| Crystal | Space group | Theory | Result |
|---|---|---|---|
| Cr3 Na4 Se8 V1 | #166 | r2SCAN | average Bader volume per Na atom 9.4 Å^3; average Bader volume per Cr atom 10.9 Å^3; average Bader volume per V atom 10.9 Å^3; average Bader volume per Se atom 31.5 Å^3 |
| Mn1 Si4 Ti1 | #3 | r2SCAN | average Bader volume per Ti atom 9.3 Å^3; average Bader volume per Mn atom 11.0 Å^3; average Bader volume per Si atom 14.4 Å^3 |
| Mn2Au8Ga | C2/m | r2SCAN | average Bader volume per Mn atom 11.1 Å^3; average Bader volume per Au atom 18.9 Å^3; average Bader volume per Ga atom 13.0 Å^3 |
| Zr2Rh2BiSb | Pm | r2SCAN | average Bader volume per Zr atom 15.2 Å^3; average Bader volume per Rh atom 22.1 Å^3; average Bader volume per Bi atom 27.5 Å^3; average Bader volume per Sb atom 26.0 Å^3 |
| C18 Ho10 Mn13 | #217 | r2SCAN | average Bader volume per Ho atom 14.0 Å^3; average Bader volume per Mn atom 11.3 Å^3; average Bader volume per C atom 12.8 Å^3 |
| Co8 Nb3 Zr1 | #156 | r2SCAN | average Bader volume per Zr atom 13.1 Å^3; average Bader volume per Nb atom 14.6 Å^3; average Bader volume per Co atom 12.8 Å^3 |
| As1 Ge3 Sc8 Te4 | #166 | r2SCAN | average Bader volume per Sc atom 11.9 Å^3; average Bader volume per Ge atom 32.1 Å^3; average Bader volume per As atom 31.8 Å^3; average Bader volume per Te atom 37.2 Å^3 |
| Ga1 Pd2 Y6 | #71 | r2SCAN | average Bader volume per Y atom 21.9 Å^3; average Bader volume per Pd atom 32.1 Å^3; average Bader volume per Ga atom 40.5 Å^3 |
| C₁₆H₁₇NO₅S | #2 | r²SCAN+rVV10 | average Bader volume per C atom 9.5 Å^3; average Bader volume per H atom 6.6 Å^3; average Bader volume per O atom 16.1 Å^3; average Bader volume per N atom 22.5 Å^3; average Bader volume per S atom 16.1 Å^3 |
| C7H11NO8Sr | P-1 | r²SCAN+rVV10 | average Bader volume per Sr atom 16.5 Å^3; average Bader volume per C atom 8.1 Å^3; average Bader volume per O atom 16.6 Å^3; average Bader volume per N atom 13.8 Å^3; average Bader volume per H atom 2.9 Å^3 |
| CoRh2Pd | R3m | r2SCAN | average Bader volume per Co atom 10.6 Å^3; average Bader volume per Rh atom 14.5 Å^3; average Bader volume per Pd atom 14.4 Å^3 |
| Br1 Mo1 O4 Pr1 | #2 | r2SCAN | average Bader volume per Pr atom 17.6 Å^3; average Bader volume per Mo atom 11.0 Å^3; average Bader volume per O atom 17.0 Å^3; average Bader volume per Br atom 38.2 Å^3 |